PBE gives Hf₂Ir₆B₇ in P-3 a net moment of 0.00 μB/formula unit.

r2SCAN+U gives Ni6GeO8 in Fm-3m a M_tot of 0.00 μB per formula unit.

r2SCAN+rVV10 gives KLi₂AgP₂O₇ in P2₁ a total spin moment per formula unit of 0.00 μB.

HSE06 gives Sn₂MoO₆ in P4₂/mnm a net moment of 0.00 μB/formula unit.

HSEsol gives BaLaHfIrS₆ in P2₁ a magnetic moment of 0.00 μB per formula unit.

r2SCAN+rVV10 gives Re₃Se₄Br in P2₁/c a magnetic moment per formula unit of 0.00 μB.

r²SCAN gives As₂O₃ in Cc a net moment of 0.00 μB/formula unit.

HSE06 gives LiSc(CN₂)₂ in C2/m a magnetic moment of 0.00 μB/formula unit.

HISS predicts that Mn₄Pd₃Pt in P4/mmm (remark: not the ground state) has a net magnetic moment of 19.11 μB/formula unit.

r²SCAN gives YFe6Ge6 in P6/mmm a magnetic moment of 0.00 μB per formula unit.

r²SCAN gives Sc₃Ru₄Al₁₂ in P6₃/mmc a magnetic moment per formula unit of 0.61 μB.

LDA predicts that FePt₂Co in P4/mmm has a magnetic moment of 5.39 μB per formula unit.

r2SCAN+rVV10 gives Cu₂RuO₅ in P4mm a total magnetic moment of 0.00 μB per formula unit.

r2SCAN+U gives InGaUCl₆ in P-31c a net magnetic moment of 2.00 μB per formula unit.

r²SCAN predicts that YRh₆P₄ in P-6 has a net magnetic moment of 0.00 μB per formula unit.

r²SCAN predicts that Y₇InV₈O₃₂ in I-4 has a magnetic moment of 0.00 μB/formula unit.